Formula  Space group  Method  Remark  Result
TaTiSn2C4  P3m1  PET-OMat-S (machine-learned potential)  -  unit cell volume (Z = 1) 121.4 Å³
Os2AlInO8  P-1  HSE  doubtful  unit cell volume (12 atoms) 129.1 Å³
W3MnB4  Amm2  r²SCAN  -  unit cell volume 159.7 Å³; number of formula units Z 2; volume per atom 9.980 Å³
alpha-nickel monosulfide  P6_3/mmc  r2SCAN+D4  -  unit cell volume 55.48 Å³; number of atoms in the cell 4
POIBr2  P-1  rev-vdW-DF2  -  unit cell volume (10 atoms) 313.8 Å³; volume per atom 31.38 Å³
PbTi2SnO6  P4/mmm  GGA-PBE  -  unit cell volume (Z = 1) 124.2 Å³
MoO3·H2O  Cm  r2SCAN+U+rVV10  -  unit cell volume 150.1 Å³; number of atoms in the cell 14; volume per atom 10.72 Å³
bct Sn  I4/mmm  GGA-PBE  doubtful  unit cell volume (2 atoms) 55.54 Å³; volume per atom 27.77 Å³
W2S3Se  P2/m  GFN1-xTB (tight binding)  doubtful: it relaxed to a cell whose proportions differ from the given one's by over 8%  unit cell volume 209.6 Å³; number of formula units Z 2
YAl2N3  Imm2  HSEsol  -  unit cell volume 147.9 Å³; number of atoms in the cell 12
Ga2CrSbTe3  R3m  r2SCAN+rVV10  -  unit cell volume (hexagonal axes, 21 atoms) 594.1 Å³
lutetium tritelluride  P2_1/c  r2SCAN+rVV10  -  unit cell volume 1607 Å³; number of formula units Z 12